First-principles data

Compound & Space group & Case & Theory & Remark & Result & lab value \\
\hline
PaNH2 & Pmmn & - & DFT (r2SCAN) & - & energy separation between the two highest valence bands 1.39 eV & - \\
Nb1 O5 V1 & P21/c, monoclinic & - & r²SCAN+U & without LO-TO splitting & highest optical phonon frequency at Γ 1040 1/cm & - \\
Al1 Be1 Ni1 O4 & P21/c, monoclinic & - & hybrid DFT (HSE06) & - & modulus of elasticity (HSE06) 337 GPa; rigidity modulus 136.2 GPa; HSE06 bulk modulus 216 GPa & - \\
Co1 Cs1 Ho1 Se3 & Cmcm, orthorhombic & at 300 K & r²SCAN+rVV10 & - & median group velocity of heat-carrying phonons along the direction of lowest thermal conductivity 0.98 km s⁻¹; median lifetime of phonons carrying heat along the worst-conducting direction 18 ps & - \\
Cs1 Na1 O3 Ti1 & Cmcm, orthorhombic & - & derived from HSE06, and from the study of self-trapping (r²SCAN, with the carrier's self-interaction removed), with any spin-orbit correction & - & computed E_g (incl. any SOC shift) − small electron polaron level depth 3.71 eV & - \\
Ru1 Sb4 & C2/c, monoclinic & - & r²SCAN+rVV10 & - & interband transition threshold 0.41 eV; solar absorptance at zero transmittance 50 %; daylight transmission at 10 nm thickness 18 %; energy width ΔE of the hyperbolic window 0.00 eV; mean interband ε″ (800–2500 nm) 11 & - \\
Co1 Ni2 Si6(010) surface & Immm, orthorhombic & no spin & DFT (r2SCAN) & - & work function 4.9 eV & - \\
silver aluminum telluride (AgAlTe2) & I-42d, tetragonal & - & hybrid DFT (HSE06) & - & computed minimum vertical gap between the valence and conduction bands 2.09 eV; density 5.26 g/cm³; energy above the convex hull of competing phases -68 meV per atom & band gap 2.27 eV (chalcopyrite, 300 K) \\
V3ICl7 & P3m1 & - & r²SCAN+U+rVV10 & - & electronic density of states N(E_F) with SO coupling 0.30 per eV per atom & - \\
Al1 As1 Ge2 Si2 & P3m1, trigonal & temperature: 300, mass of: Si, mass: 56.0 & Boltzmann equation in r²SCAN, with Si's mass set to 56 & - & directionally averaged κ_L at 300 K from the r2SCAN phonon BTE with one element's mass altered 61.36 W/m·K; phonon thermal conductivity κ_ph in the highest-κ direction at 300 K, from the Boltzmann equation with r2SCAN and a modified mass for one element 64.02 W/m·K; κ_lat along the lowest-conductivity axis (T = 300 K, BTE, r²SCAN, mass of one atomic species changed) 56.05 W/m·K; κ_L,max/κ_L,min at 300 K (r²SCAN, BTE, mass of one element modified) 1.14; orientationally averaged lattice thermal conductivity κ_l at 300 K with monoisotopic elements and mass substitution on one species (Peierls–Boltzmann equation, r2SCAN) 66.53 W/m·K; average frequency-normalised phonon broadening at 300 K from Boltzmann transport in r2SCAN with a modified mass for one element 0.36 % & - \\
S1 Te1 W1 & F-43m, cubic & - & DFT (r2SCAN) & - & density 8.38 g/cm³ & - \\
Na3PaPu2Se6 & C2/m & - & r²SCAN+rVV10 & - & saturation magnetization 0.44 T; P(E_F) 100 % & - \\
C3 In2 N6 & R-3c, rhombohedral & H interstitial defect (H(i)), in the growth that favours it most & r²SCAN with HSE06 band edges & - & energy of defect formation with the Fermi level at the gap centre 0.71 eV & - \\
vertical hafnium diselenide/molybdenum diselenide heterostructure of monolayers & - & - & HSE06 with r²SCAN's spin-orbit shift & - & computed energy gap of MoSe2 1.795 eV; computed energy gap of HfSe2 1.132 eV & - \\
Ca2Ni3Sn & R-3m & - & DFT (r2SCAN) & - & energy width ΔE of the hyperbolic window 0.00 eV; mean interband ε″ (800–2500 nm) 45 & - \\
scandium/gallium nitride (0001) Schottky junction & - & - & DFT (r2SCAN) & - & interface energy -6.72 J/m^2 & - \\